According to r2SCAN, Cu5Zn2Al [I4/mmm] (remark: metallic, and in good metals electrons carry most of the heat) has a bulk-to-shear modulus ratio of 3.16, a longitudinal sound velocity of 5.02 km s⁻¹, a shear wave velocity of 2.37 km s⁻¹, an average sound velocity of 2.66 km s⁻¹, a θ_Debye of 344 K and a κph,min of 1.0 W/m-K.